DFT results

r2SCAN with HSE06 band edges gives an oxygen vacancy (VO) in magnesium selenate (MgSeO4) (No. 63) (Wyck. 8f, x/a = 0, y/b = 0.24, z/c = 0.04) (remark: further charges may be stable) a zero phonon line (electron capture at charge +1) of 4.41 eV, a relaxation energy (electron capture at charge +1) of 1.16 eV, a mean phonon energy (electron capture at charge +1) of 71 meV, a lower bound on the Huang Rhys factor (electron capture at charge +1) of 16.3, a classical barrier to nonradiative capture (electron capture at charge +1) of 2.27 eV and an emission peak if radiative (electron capture at charge +1) of 3.25 eV.
HSE predicts that interstitial Mg in cubic Y2O3 (Ia-3) (remark: further charges may be stable) has a zero phonon line (hole capture at charge +1) of 4.74 eV, a relaxation energy (hole capture at charge +1) of 1.24 eV, a mean phonon energy (hole capture at charge +1) of 50 meV, a lower bound on the Huang Rhys factor (hole capture at charge +1) of 24.7, a classical barrier to nonradiative capture (hole capture at charge +1) of 2.47 eV and an emission peak if radiative (hole capture at charge +1) of 3.50 eV.
r2SCAN with HSE06 band edges gives V on Co's site in YCo3O6 (C2/m) (site 4h at 0 0.17 0.5) a zero phonon line (hole capture at charge 0) of 2.36 eV, a relaxation energy (hole capture at charge 0) of 0.46 eV, a mean phonon energy (hole capture at charge 0) of 56 meV, a lower bound on the Huang Rhys factor (hole capture at charge 0) of 8.2, a classical barrier to nonradiative capture (hole capture at charge 0) of 1.99 eV and an emission peak if radiative (hole capture at charge 0) of 1.91 eV.
r2SCAN with HSE06 band edges gives an interstitial ruthenium atom (Ru_{i}) in tungsten trioxide (WO3) (No. 14) (remark: further charges may be stable) a zero phonon line (hole capture at charge +3) of 1.98 eV, a relaxation energy (hole capture at charge +3) of 0.82 eV, a mean phonon energy (hole capture at charge +3) of 70 meV, a lower bound on the Huang Rhys factor (hole capture at charge +3) of 11.8, a classical barrier to nonradiative capture (hole capture at charge +3) of 0.41 eV and an emission peak if radiative (hole capture at charge +3) of 1.16 eV.
r2SCAN with HSE06 band edges gives phosphorus-site oxygen (OP) in ZnSnP14 (No. 62) (8d: 0.14, 0.05, 0.12) a zero phonon line (hole capture at charge -1) of 1.06 eV, a relaxation energy (hole capture at charge -1) of 0.54 eV, a mean phonon energy (hole capture at charge -1) of 16 meV, a lower bound on the Huang Rhys factor (hole capture at charge -1) of 32.7, a classical barrier to nonradiative capture (hole capture at charge -1) of 0.13 eV and an emission peak if radiative (hole capture at charge -1) of 0.52 eV.
r2SCAN with HSE06 band edges gives an interstitial hydrogen atom (H_{i}) in luzonite Ga3AlAs4 a zero phonon line (electron capture at charge 0) of 1.26 eV, a relaxation energy (electron capture at charge 0) of 0.43 eV, a mean phonon energy (electron capture at charge 0) of 26 meV, a lower bound on the Huang Rhys factor (electron capture at charge 0) of 16.5, a classical barrier to nonradiative capture (electron capture at charge 0) of 0.39 eV and an emission peak if radiative (electron capture at charge 0) of 0.82 eV.
r2SCAN with HSE06 band edges predicts that N on O's site in LiCuO (I4/mmm) has a zero phonon line (hole capture at charge -1) of 1.18 eV, a relaxation energy (hole capture at charge -1) of 0.23 eV, a mean phonon energy (hole capture at charge -1) of 66 meV, a lower bound on the Huang Rhys factor (hole capture at charge -1) of 3.4, a classical barrier to nonradiative capture (hole capture at charge -1) of 1.00 eV and an emission peak if radiative (hole capture at charge -1) of 0.95 eV.
r2SCAN with HSE06 band edges gives barium-site sodium (NaBa) in Ba(PF6)F (No. 2) (remark: further charges may be stable) a zero phonon line (electron capture at charge 0) of 5.78 eV, a relaxation energy (electron capture at charge 0) of 2.93 eV, a mean phonon energy (electron capture at charge 0) of 45 meV, a lower bound on the Huang Rhys factor (electron capture at charge 0) of 64.5, a classical barrier to nonradiative capture (electron capture at charge 0) of 0.69 eV and an emission peak if radiative (electron capture at charge 0) of 2.85 eV.